DFT results

r2SCAN with HSE06 band edges predicts that crystalline Mo3Mg on amorphous ZrO2 with 7 O/nm² between them (remark: a learned potential made the glass; doubtful) has a hole barrier of 3.982 eV.
r2SCAN meta-GGA gives Pd7LaP2 (#139) an electrons per atom (filled shells, La 5d) of 2.2, a band centre from the Fermi level (filled shells, La 5d) of -3.29 eV, an electrons per atom (filled shells, La 4f) of 0.2, a band centre from the Fermi level (filled shells, La 4f) of -3.02 eV, an electrons per atom (filled shells, Pd 4d) of 9.2 and a band centre from the Fermi level (filled shells, Pd 4d) of -3.43 eV.
HSE06 hybrid DFT predicts that palmierite-type Nb2Ba3O8 has a calculated widest gap near the Fermi level of 6.159 eV and a calculated gap between filled and empty levels of 6.159 eV.
r2SCAN+rVV10 predicts that C14H14BrFO (#1) has an energy above hull of 183 meV/atom, a cohesive energy of 4.87 eV/atom and a density of 1.69 g/cm³.